1. W2S3Se (space group Pmc21): GFN1-xTB (tight binding) energy relative to the Pmm2 order -0.047 meV/atom